Calculated properties

Q: What does PBEsol+DMFT give for MgNi2Al in P4/mmm?
A: The Sommerfeld coefficient is 5.692 mJ/(mol K²).

Task: estimate the r²SCAN+rVV10 result for hafnium diselenide (HfSe2) in R-3m, #166.
Answer: heat capacity at constant volume (50 K) 26.7 J/(mol K), heat capacity at constant volume (100 K) 53.1 J/(mol K), heat capacity at constant volume (200 K) 68.1 J/(mol K), heat capacity at constant volume (298 K) 71.7 J/(mol K), heat capacity at constant volume (600 K) 74.1 J/(mol K) and heat capacity at constant volume (1000 K) 74.4 J/(mol K)

Q: What does DFT-r2SCAN give for Sr2CaSn2 in C2/m, #12?
A: The E_above_hull is 91 meV/atom, the energy of cohesion is 3.15 eV per atom, the Fermi-level density of states is 0.22 per eV per atom, the bare Sommerfeld coefficient is 2.60 mJ/(mol K²), the crystallographic density Dx is 4.21 g/cm3 and the ΔHf (incl. SOC) is -0.714 eV per atom.

Task: estimate the DFT-r2SCAN result for WMnP in Pnma, #62.
Answer: E_above_hull 107 meV/atom, energy of cohesion 5.17 eV per atom, Fermi-level density of states 0.42 per eV per atom, bare Sommerfeld coefficient 2.97 mJ/(mol K²), crystallographic density Dx 11.87 g/cm3 and ΔHf (incl. SOC) -0.293 eV per atom

Q: What does DFT-r2SCAN give for Pt5Te4 in P21/c, #14?
A: The E_above_hull is 4 meV/atom, the energy of cohesion is 4.50 eV per atom, the Fermi-level density of states is 0.33 per eV per atom, the bare Sommerfeld coefficient is 6.93 mJ/(mol K²), the crystallographic density Dx is 12.55 g/cm3 and the ΔHf (incl. SOC) is -0.298 eV per atom.

Q: What does PBEsol+DMFT give for ZrV2CuN in P4/mmm, #123 (in the ZrTi2CuN lattice)?
A: The Sommerfeld coefficient is 19.905 mJ/(mol K²).

Task: estimate the DFT-r2SCAN result for CuNiRhS4 in Imma, #74.
Answer: E_above_hull 0.0 meV/atom, energy of cohesion 4.20 eV per atom, Fermi-level density of states 0.31 per eV per atom, bare Sommerfeld coefficient 5.11 mJ/(mol K²) and crystallographic density Dx 5.18 g/cm3

Q: What does DFT-r2SCAN give for mercury tungstate (HgWO4) in C2/c, #15?
A: The S_vib(50 K) is 20.4 J/(mol K), the S_vib(100 K) is 52.2 J/(mol K), the S_vib(200 K) is 106.2 J/(mol K), the S_vib(298 K) is 148.2 J/(mol K), the S_vib(600 K) is 237.0 J/(mol K) and the S_vib(1000 K) is 309.0 J/(mol K).
When it is measured, the standard entropy is 154 J/(mol K) (298 K).